DFT results

crystal  space group  case  method  remark  conduction-band effective mass [mₑ]  measured
ZnSe  F-43m  on the lattice of ZnS  LAK  -  0.17  unstrained ZnSe (phase not stated): electron mass 0.17 m_e (300 K, zincblende and wurtzite not distinguished)
Sc2Ge2Se5  -  ultrathin sheet, strained -1% along both in-plane axes  GGA-PBE  doubtful  1.09  -
spinel magnesium scandium selenide  Fd-3m  -  r2SCAN+rVV10  -  0.57  -
Pd2RbCs3C4  Cm  -  GGA-PBE  doubtful  0.50  -
Cd2SSe  P-4m2  -1% strain applied along the [001] axis  rev-vdW-DF2  -  0.07  -
GaIn2N3  P-3m1  using the Sc2GaN3 cell parameters  r²SCAN  -  0.26  -
SnSi2O6  C2  -  rev-vdW-DF2  -  0.55  -
YCuO2  R-3m  on the lattice of LaCuO2  GGA-PBEsol  doubtful  0.78  -
Sr2LuSbO6  P21/c  -  r²SCAN  -  0.41  -
matlockite-type BaFCl  P4/nmm  -  GLLB-SC  -  0.56  -
In3PAs2  C222  -  r2SCAN+rVV10  -  0.03  -
IrTeI  C2/m  -  r²SCAN  -  0.41  -
Al2InN3  I-4m2  (001) in-plane biaxial strain of -3%  optB88-vdW  -  0.22  -
ZnMgSe2  P3m1  -  GGA-PBEsol  -  0.13  -
Zn2CdSSe2  I-4m2  -  GGA-PBEsol  -  0.10  -
hexagonal potassium antimonide  -  -  BLYP+D3(BJ)  -  0.14  -
cubic GaBiO3  -  -  GGA-PBE  -  0.21  -
CsAgCl2  Cmcm  -  r²SCAN  -  0.43  -
4H-silicon carbide  -  -  WC  -  0.35  electron mass 0.36 m_e (4H, conductivity)
GaB3P4  P-43m  -  GGA-PBE  -  0.25  -
Al4PAs3  R3m  -  GGA-PBEsol  -  0.31  -
Mn3SeS2  Imm2  -  r2SCAN+rVV10  -  2.01  -
AlSc2N3  I4/mmm  uniaxial strain ∥ [001]: +4.5%, transverse dimensions constant  GGA-PBEsol  -  0.19  -
TlGeCl2F  P21/m  -  r²SCAN  -  0.62  -